Within r²SCAN with HSE06 band edges, the Si vacancy in wurtz-stannite HgCu2SiSe4 (in the growth that favours it most) (remark: further charges may be stable) is found to have a formation energy at the VBM for charge state +2 of 1.89 eV, a formation energy at the VBM for charge state +1 of 2.41 eV, a formation energy at the VBM for charge state 0 of 2.29 eV, a formation energy at the VBM for charge state -1 of 3.17 eV, a formation energy at the VBM for charge state -3 of 4.61 eV and a formation energy at the VBM for charge state -4 of 6.19 eV.
FeN (space group F-43m) was studied in PBEsol+U (remark: signs depend on the cell's orientation), where its d14 equals -6.7 pC/N.
Within DFT-r2SCAN, MgBaO2 (space group P3121) is found to have a formation energy from the elements of -2.83 eV per atom.
Within DFT-r2SCAN, an Ir2SrP2(0001) slab (space group P3221) (a half layer of Ir termination above P) is found to have a calculated E_g(surface) of 0.00 eV.
ZrGe (space group Fm-3m) was studied in DFT-r2SCAN, where its average Bader charge of Zr equals 1.55 e and its average Bader charge of Ge equals -1.55 e.
the GaAs (001)–ScRh3 interface was studied in r²SCAN with HSE06 band edges (remark: this method failed its lab check), where its n-type SBH equals 0.54 eV and its p-type SBH equals 0.68 eV.
Within DFT-PBEsol, KRuO3 (space group Pm-3m) is found to have a formation energy from the elements of -1.28 eV per atom.
ordered InAs0.875P0.125 (space group F-43m) was studied in r²SCAN+SOC (remark: The undoped crystal's own electrons and holes change the coefficient by 10 μV/K or more up to 10¹⁸ per cm³ at 300 K, up to 10¹⁹ at 600 K and up to 10¹⁹ at 900 K, and the second set's often at heavier doping and lower temperature too. Those values, of which some even have their sign reversed, hang on the gap, and on giving electrons and holes the same relaxation time. r2SCAN usually makes a gap too narrow. HSE06 gives these bands a gap of 0.47 eV), where its thermoelectric power of the undoped crystal at room temperature with density-of-states scattering equals -191 μV/K, its thermoelectric power of the undoped crystal at 600 K with density-of-states scattering equals -86 μV/K and its thermoelectric power of the undoped crystal at 900 K with density-of-states scattering equals -60 μV/K.
NiSi on GaN(000-1) was studied in DFT-r2SCAN, where its interfacial energy equals 1.75 J m⁻².
CaCo3Pd4O12 (space group Im-3) was studied in r²SCAN+U, where its V_zz(Ca) equals 0.00 ×10²¹ V/m², its V_zz(Co) equals -5.93 ×10²¹ V/m², its EFG asymmetry (Co) equals 0.36, its magnitude of e²qQ/h at the Co site equals 60.2 MHz, its highest Co NQR frequency equals 12.7 MHz and its V_zz(O) equals -13.9 ×10²¹ V/m².
Within r²SCAN+U, Ti2VO6H (space group P21/c) is found to have a stiffness coefficient c11 of 305 GPa, a stiffness coefficient c12 of 112 GPa, a stiffness coefficient c13 of 124 GPa, a stiffness coefficient c22 of 206 GPa, a stiffness coefficient c23 of 115 GPa and a stiffness coefficient c33 of 376 GPa.
Within DFT-r2SCAN, Fe5B3 (space group I4/mcm) is found to have a bare conduction-electron plasma energy E_p of 4.45 eV, a lowest unscreened intraband plasma energy over electric-field directions of 4.24 eV, a −ε_1/ε_2 at 633 nm of 0.04, a solar-weighted absorptance of an optically thick sample of 40 %, a daylight transmission at 10 nm thickness of 24 % and an average interband ε₂ between 800 and 2500 nm of 39.